Task: estimate the PBEsol+DMFT at 600 K with a fixed double counting, paramagnetic result for trigonal Fe₂Pd₃Al₆ (space group No. 164) (double counting: fixed, bands: pbesol, kelvin: 600).
Answer: energy gap from paramagnetic DMFT 0.0 eV, DMFT mass renormalization 1.46, Sommerfeld parameter γ per f.u. in dynamical mean-field theory (DMFT) 10.9 mJ/(mol K²), largest screened local moment along one axis from paramagnetic DMFT 0.50 Bohr magnetons and maximum root-mean-square z component of the instantaneous local moment in DMFT 1.77 Bohr magnetons